Q: What does LDA give for Al2InGaN4 in Amm2?
A: The unit-cell volume is 184.9 Å³, the number of formula units Z is 2 and the volume per atom is 11.56 Å³.